At the DFT-PBEsol level, Li2AgPO4 (space group I-42m, tetragonal) shows a theoretical smallest direct gap of 3.024 eV.
At the M06-SX level, Ca2PdO4 (space group Cmmm, orthorhombic) shows a theoretical smallest direct gap of 3.650 eV.
According to HSE06+D3, C6Br4O6Ru2 (space group C2/m, monoclinic) has a theoretical smallest direct gap of 3.588 eV.
At the DD-r²SCANH level, MgZnSi2Sb3P (space group P1, triclinic) (ε_[001] = +1.6%, uniaxial) shows a theoretical smallest direct gap of 1.418 eV.
At the SOGGA level, CdZn3Se2Te2 (space group Pm, monoclinic) ((010) biaxial strain, ε∥ = -3.6%, ε⊥ = 0) shows a theoretical smallest direct gap of 0.685 eV.
At the HSE06+D3 level, GaBrI2 (space group P-1, triclinic) (under an applied pressure of 4 GPa) shows a theoretical smallest direct gap of 2.690 eV.
According to MS2, YHfNO2 (space group I212121) has a theoretical smallest direct gap of 3.217 eV.
At the B3LYP level, SnPtS4 (space group P3m1) (-3% biaxial strain in the (0001) plane) shows a theoretical smallest direct gap of 2.900 eV.